Computed values

At the r²SCAN level, Na3Mn4N4 (No. 123) shows a density of 3.72 g/cm³, a cohesive energy of 3.55 eV/atom and a states at Fermi level of 0.276 per eV per atom.
At the r²SCAN level, LaPaS4 (No. 166) shows a density of 5.68 g/cm³, an energy above competing phases of -50 meV/atom and a cohesive energy of 5.83 eV/atom.
At the r2SCAN+U+rVV10 level, Ca2Mn2AsCl5 (No. 115) shows a volume of 26.7 Å³/atom.
According to MACE-MPA-0 (machine-learned potential), ordered Sc0.25Ga0.25Al0.5N (No. 111) has a formation energy of -1.20 eV/atom.
According to HSE06, RaPdH3 (No. 139) has a magnetic moment of 0.00 μB/atom.
According to r2SCAN+D3(BJ)-ATM, Hf2Ge (No. 140) has a density of states within about 0.2 eV of the Fermi level of 0.348 states/eV per atom, a Drude plasma energy (mean over directions) of 3.847 eV, a Drude plasma energy (in the basal plane) of 2.946 eV, a Drude plasma energy (along c) of 5.199 eV, a resistivity times mean free path, ρλ (mean over directions) of 18.54 10⁻¹⁶ Ω m² and a resistivity times mean free path, ρλ (in the basal plane) of 28.85 10⁻¹⁶ Ω m².
According to r2SCAN+rVV10, Li4S (No. 141) has a density of 1.09 g/cm³, a cohesive energy of 2.71 eV/atom and a states at Fermi level of 0.15 per eV per atom.
According to r2SCANh, LiBeN (No. 14) has a calculated least direct gap of 4.19 eV, a density of 1.99 g/cm³ and an energy above competing phases of -85 meV/atom.
At the r²SCAN level, cubic antiperovskite Ni3CuN shows a formation energy of -0.02 eV/atom.
According to PBEsol, PtBi (P63/mmc) (on the lattice of PtSn) has a density of states within about 0.2 eV of the Fermi level of 0.421 states/eV per atom.
At the HSE06 level, LiTlO (No. 166) shows a calculated band gap of 1.94 eV.
At the PBE level, La2NiO3F2 (No. 66) shows a calculated least direct gap of 0.75 eV.